First-principles data

DFT-r2SCAN run on monoclinic RbGaCr₂O₈ (C2/m) finished: Bader volume averaged over Rb sites = 26.1 Å^3, Bader volume averaged over Ga sites = 6.8 Å^3, Bader volume averaged over Cr sites = 7.3 Å^3, Bader volume averaged over O sites = 16.4 Å^3
DFT-r2SCAN run on TbVB4 (Pbam) finished: C_abs/V of a small sphere in water (400–700 nm) = 14 μm²/μm³, C_abs/V of a small sphere in water (700–1350 nm) = 5.0 μm²/μm³
DFT-r2SCAN run on tetragonal La₅AgIn₄ (P4/mmm) finished: net magnetic moment μ = 0.0 μB per atom
r²SCAN with HSE06 band edges run on orthorhombic BaZnF₄ (Cmc2₁), substitutional S impurity at the F site (SF), on the 4a site, fractional coordinates 0, 0.08, 0.55 (remark: further charges may be stable) finished: transition level ε(3+/+) measured from the VBM = 1.80 eV, transition level ε(3+/+) measured down from the CBM = 5.34 eV, transition level ε(+/0) measured from the VBM = 2.21 eV, transition level ε(+/0) measured down from the CBM = 4.93 eV, transition level ε(0/-) measured from the VBM = 3.08 eV, transition level ε(0/-) measured down from the CBM = 4.06 eV
r²SCAN+SOC run on rhombohedral Y₃In₃HfSe₈ (R-3m), holes in the valence band (remark: The undoped crystal's own electrons and holes change the coefficient by 10 μV/K or more up to 10¹⁸ per cm³ at 600 K and up to 10¹⁹ at 900 K, and the second set's often at heavier doping and lower temperature too. Those values hang on the gap, and on giving electrons and holes the same relaxation time. r2SCAN usually makes a gap too narrow. HSE06 gives these bands a gap of 0.60 eV) finished: thermopower at room temperature for a doping level of 1e+18 cm⁻³ = 329 uV/K, thermopower at room temperature for a doping level of 1e+19 cm⁻³ = 149 uV/K, thermopower at room temperature for a doping level of 1e+20 cm⁻³ = 42 uV/K
HSE12 run on monoclinic As₃N₅ (C2/c) finished: calculated minimum direct energy gap = 3.765 eV
DFT-r2SCAN run on orthorhombic Sr₂Pd₂In (Immm) finished: 450 nm reflectance = 42 %, 550 nm reflectance = 53 %, 633 nm reflectance = 57 %, 650 nm reflectance = 58 %
DFT-r2SCAN run on Mg8TiHg5Zn2 (Pmm2) finished: maximum local moment m_max = 1.05 μB, saturation magnetization = 0.00 T, modulus of the electron spin polarization P(E_F) = 0.00 %, energy by which FM order is favored over the best competing order = -28 meV per magnetic atom
DFT-r2SCAN run on tetragonal Ag₂InGaS₄ (I-4) finished: ΔE_hull = 0.0 meV/atom, cohesive energy = 3.45 eV per atom, theoretical density = 4.76 g cm⁻³
r²SCAN+rVV10 run on TlScS2 (P63/mmc) finished: ΔE_f = -1.6 eV per atom
DFT-r2SCAN run on Y(OH)2F (P21/m) finished: principal EFG component V_zz at the Y site = 3.23 ×10²¹ V/m², η of the EFG at Y = 0.70, principal EFG component V_zz at the F site = -2.93 ×10²¹ V/m², η of the EFG at F = 0.47
MACE-MPA-0 (machine-learned potential) run on rhombohedral CaGeC₂O₆ (R-3) finished: elastic tensor component C44 = 27.52 GPa, Voigt-Reuss-Hill Poisson ratio ν_VRH = 0.335, polycrystalline P-wave velocity = 5.979 km/s, transverse sound velocity v_t of the polycrystalline aggregate = 2.978 km/s, θ_D from elastic constants = 426.7 K
DFT-r2SCAN run on orthorhombic Bi₃TeO₇ (C222₁) finished: Bi 6s partial density of states at the Fermi level per eV per Bi atom = 0.009, Bi 6p partial density of states at the Fermi level per eV per Bi atom = 0.051, Te 5s partial density of states at the Fermi level per eV per Te atom = 0.38, Te 5p partial density of states at the Fermi level per eV per Te atom = 0.070, O 2p partial density of states at the Fermi level per eV per O atom = 0.11
DFT-r2SCAN run on hexagonal Sr₂LaAg₆ (P6/mmm) finished: C_abs/V of a small sphere in water (400–700 nm) = 34 μm²/μm³, C_abs/V of a small sphere in water (700–1350 nm) = 6.8 μm²/μm³
r²SCAN+rVV10 run on amorphous Si79Al21 oxynitride with 21% N (remark: a learned potential made the glass; this method failed its lab check; its conductivities tend to be low) finished: κ_AF at room temperature = 1.06 W/m·K, thermal diffusivity coefficient at room temperature = 0.541 mm²/s
DFT-r2SCAN run on tetragonal YbFe₄Al₈ (I4/mmm) finished: B_0 = 113 GPa
r²SCAN+U run on monoclinic Fe(TeO₃)F (P2₁/c), 600 K finished: wavenumber below which vibrational modes carry 50% of the heat current = 51 cm-1, wavenumber below which vibrational modes carry 90% of the heat current = 200 cm-1
DFT-r2SCAN run on orthorhombic Ca₂AuZn (Amm2) finished: Ca 3d partial density of states at the Fermi level per eV per Ca atom = 0.58, Au 5d partial density of states at the Fermi level per eV per Au atom = 0.044, Zn 3d partial density of states at the Fermi level per eV per Zn atom = 0.005
r²SCAN+rVV10 run on monoclinic TlIn₂PaSe₄ (P2/m) finished: ħω_p = 1.97 eV, rms electron group velocity at E_F = 3.33 ×10⁵ m/s, ρλ = 45.0 ×10⁻¹⁶ Ω m², lowest plasma frequency ω_p = 1.25 eV, maximum plasma frequency = 2.57 eV, resistivity scaling figure of merit ρλ for the best axis = 26.1 ×10⁻¹⁶ Ω m²
RPA+ on HSE06's orbitals run on BN, interstitial Ag (Agᵢ) diffusion, zinc-blende, charge state +1 (remark: this method missed its lab check) finished: E_m (3D) = 1.42 eV
r²SCAN+rVV10 run on monoclinic SrAgTaS₄ (P2₁/m) finished: CBM effective mass = 1.60 m_0
r²SCAN+rVV10 run on PSe (P21/c) finished: root mean square displacement (RMSD) of P along the crystallographic a axis at 298 K = 0.196 Å, √⟨u_b²⟩ of P at 298 K = 0.130 Å, rms displacement of P along c at 298 K = 0.157 Å, root mean square displacement (RMSD) of Se along the crystallographic a axis at 298 K = 0.191 Å, √⟨u_b²⟩ of Se at 298 K = 0.146 Å, rms displacement of Se along c at 298 K = 0.173 Å
r²SCAN shifted to the HSE06 gap run on tetragonal K₃Hg₂Cl₂F₅ (I4/mmm) finished: n_o(589 nm) = 1.64, refractive index for 589 nm light polarised parallel to the c-axis = 1.72
r²SCAN+rVV10 run on amorphous Ti54Ta46 oxide (remark: a learned potential made the glass) finished: density (d) = 5.966 g cm⁻³, Young's modulus E = 106.619 GPa, mean cation coordination number = 5.601, bond length averaged over all bonds = 1.948 Å, formation energy E_f = -3.151 eV per atom
DFT-r2SCAN run on orthorhombic Li₂HfO₃ (Cmmm) finished: volume = 11 A^3/atom
r²SCAN with HSE06 band edges run on delafossite CuInO₂, In vacancy defect (VIn), at the chemical potential limit most favorable to the defect (remark: further charges may be stable) finished: formation energy ΔE_f with the Fermi level at the center of the bandgap = 4.11 eV
DFT-r2SCAN run on tetragonal La₂PdPt₄Ge₃ (P-4m2) finished: ΔE_f = -1.0 eV per atom
r²SCAN+rVV10 run on monoclinic BaPTe₃ (P2₁/c) finished: ΔE_hull = 16 meV/atom, cohesive energy = 3.52 eV per atom, theoretical density = 5.23 g cm⁻³, DFT+SOC formation energy = -0.856 eV per atom
r²SCAN+rVV10 run on AlCrTe4 (P2/m) finished: magnitude of e²qQ/h at the Cr site = 3.26 MHz, frequency of the uppermost Cr NQR line = 1.80 MHz
DFT-r2SCAN run on tetragonal MgCo₂NiC (P4/mmm) finished: Bader volume averaged over Mg sites = 5.2 Å^3, Bader volume averaged over Co sites = 13.5 Å^3, Bader volume averaged over Ni sites = 13.6 Å^3, Bader volume averaged over C sites = 8.6 Å^3
DFT-r2SCAN run on tetragonal UPSe (P4/nmm) finished: elastic tensor component C11 = 159 GPa, elastic tensor component C12 = 54.9 GPa, elastic tensor component C13 = 58.7 GPa, elastic tensor component C33 = 117 GPa, elastic tensor component C44 = 43.1 GPa, elastic tensor component C66 = 69.0 GPa
DFT-r2SCAN run on rhombohedral Y₈PSe₄S₃ (R-3m) finished: luminous transmittance T_lum for a 10 nm thin film = 67 %, width of the photon-energy range with hyperbolic dispersion = 0.43 eV, average imaginary part of the interband relative permittivity (800–2500 nm) = 20